Simulation summary

C5H13N3O3 in P-1, -2% biaxial strain in the (001) plane by rVV10 => strain energy 1.016 meV/atom, average of the two in-plane principal stresses (tension taken as positive) -0.957 GPa